Compound & Space group & System & Functional & Remark & Result \\
\hline
ordered NiGa₀.₇₅Al₀.₂₅ & R3, rhombohedral & - & r²SCAN & - & real part of the relative permittivity at 633 nm 7.5; imaginary part of the dielectric function at 633 nm 23 \\
AuInSnSe3 & Cmcm & - & HSE06+SOC & - & intrinsic electrical conductivity in the a direction divided by the relaxation time at 300 K 1.1e-05 ×10¹⁸ per Ω m s; intrinsic electrical conductivity in the a direction divided by the relaxation time at 600 K 0.014 ×10¹⁸ per Ω m s; intrinsic electrical conductivity in the a direction divided by the relaxation time at 900 K 0.19 ×10¹⁸ per Ω m s; undoped electrical conductivity over relaxation time along the b axis at 300 K 1.6e-05 ×10¹⁸ per Ω m s; undoped electrical conductivity over relaxation time along the b axis at 600 K 0.019 ×10¹⁸ per Ω m s; undoped electrical conductivity over relaxation time along the b axis at 900 K 0.26 ×10¹⁸ per Ω m s \\
Y₂CoAl₄Si₂ & I4/mmm, tetragonal & - & r²SCAN & metallic, and in good metals electrons carry most of the heat & K/G 1.34; longitudinal wave speed c_L 7.02 km/s; sound velocity v_T (shear mode) 4.30 km/s; average sound velocity 4.75 km/s; Debye characteristic temperature 540 K; minimal lattice thermal conductivity (k_min) 1.3 W/(m K) \\
Nb5Si3N & P63/mcm & - & r²SCAN & - & calculated band gap E_g 0.00 eV \\
CsIn₂MoF₈ & P1̄, triclinic & - & r2SCAN+U & - & electron density-of-states effective mass 1.4 m0; effective DOS N_c (T = 300 K) 4.1e+19 cm⁻³; energy offset of the next same-spin conduction band 0.40 eV; m_dh* 19 m0; hole effective density of states (Nv) at 300 K 2e+21 cm⁻³; splitting between the top valence band and the next same-spin band 0.14 eV \\
K2Zr(IO3)6 & R-3 & - & r²SCAN & - & C11 63.1 GPa; C12 15.7 GPa; C13 8.7 GPa; C33 52.8 GPa; C44 21.0 GPa; C14 -0.4 GPa \\
trigonal ZrS₂(0001)/cubic SnTe(100) interface & - & - & r2SCAN+rVV10 & - & work per unit area to separate the interface into two free surfaces 0.38 J/m2; shortest nearest-neighbor distance across the interface 3.26 Å; dipole potential step across the interface 1.02 eV \\
Tl₂LaSbS₄ & C2, monoclinic & - & r2SCAN+rVV10 & - & calculated density 6.02 g/cm³; E_compound − E_competing phases 27 meV per atom; cohesive energy 4.04 eV atom⁻¹ \\
GdNpSe₄ & Imm2, orthorhombic & - & r2SCAN+rVV10 & - & Se 4p orbital occupancy per atom 4.4; band center ε_4p − E_F of occupied Se states -2.61 eV \\
Cu3AsS & P21/m & - & r²SCAN & - & Cu–S nearest-neighbor distance 2.29 Å; Cu–As nearest-neighbor distance 2.40 Å \\
alpha-cristobalite GeO2 & P41212 & Al on Ge's site & r2SCAN with HSE06 band edges & further charges may be stable & (0/-) level relative to the valence band maximum 2.38 eV; (0/-) level's depth below the conduction band minimum 3.07 eV \\
Pb₂Sn₃Se₆ & C2/m, monoclinic & - & r2SCAN+rVV10 & - & solar absorptance of an opaque sample 57 %; daylight transmittance of a 10 nm film 24 %; hyperbolic window width 0.00 eV; mean ε2 over 800–2500 nm (interband only, no Drude term) 9.1 \\
NbTeBr₃ & P2/c, monoclinic & - & HSE & - & calculated direct band gap 1.68 eV; calculated band gap in the presence of spin-orbit coupling 1.54 eV; calculated SOC-corrected minimum direct gap 1.66 eV \\
ordered MgHf₀.₅Zr₀.₅Rh₂ & P4/mmm, tetragonal & - & r²SCAN & - & bare Drude plasma energy 3.25 eV; minimum unscreened plasma energy over polarizations 3.17 eV; lowest plasmon frequency 13.97 eV; plasmonic quality factor −ε_1/ε_2 at 633 nm 0.47; solar absorptance of an opaque sample 41 %; daylight transmittance of a 10 nm film 40 % \\
CoThCl₆ & C2/c, monoclinic & - & r2SCAN+U & the magnetic order is undecided & largest site-resolved magnetic moment 2.68 Bohr magnetons; μ_0M 0.17 T; min(E_non-FM) − E_FM 0.0 meV per magnetic atom \\
Sc₂CF₂ & P3̄m1, trigonal & at 600 K & r2SCAN+rVV10 & - & median group velocity of heat-carrying phonons along the direction of highest thermal conductivity 3.4 km/s; median τ of heat-carrying phonons along the κ_max direction 1.1 ps \\
Sc₄CoAl₃ & P4/mmm, tetragonal & - & r²SCAN & - & plasma frequency ω_p 3.28 eV; square root of the mean-square Fermi velocity 4.55 ×10⁵ m/s; resistivity–mean free path product (ρλ) 22.9 ×10⁻¹⁶ Ω m²; ħω_p,min 2.72 eV; largest principal value of ω_p 3.53 eV; ρλ product along the best axis 20.2 ×10⁻¹⁶ Ω m² \\
Nb(S₂)(P₂S₆) & Cmce, orthorhombic & (111)-oriented surface, S termination above 2 S & r2SCAN+rVV10 & - & isotropic surface stress f (tensile positive) 0.0 N/m \\
VNbCSn & P-3m1 & - & HSE & - & calculated band gap E_g 0.00 eV \\
Zr5TiPd4 & P4/mmm & - & r²SCAN & - & inverse volume compressibility 129 GPa \\
Y₃Ga₄Al₂ & C2/m, monoclinic & - & r²SCAN & - & C46 -3.8 GPa \\
RbMgBO₃ & P2₁3, cubic & at 600 K & r²SCAN & - & κ_lat 1.2 W/(m K); isotope-pure lattice thermal conductivity (LTC) 1.2 W/(m K); lattice thermal conductivity of a polycrystal with 100 nm grains 1.1 W/(m K); thermal diffusivity due to phonons 0.47 mm²/s; isochoric volumetric heat capacity 2.60 MJ/(m³ K); mode-heat-capacity-weighted average anharmonic linewidth as a percentage of frequency 7.0 \\
Ca2CoPt3 & R-3m & - & PBEsol+SOC & not the ground state & net magnetic moment μ 0.28 Bohr magnetons per atom \\
pyrochlore Cd₂Ru₂O₇ & - & - & r²SCAN & - & Bader partial charge averaged over Cd sites 1.37 e; Bader partial charge averaged over Ru sites 2.18 e; Bader partial charge averaged over O sites -1.01 e \\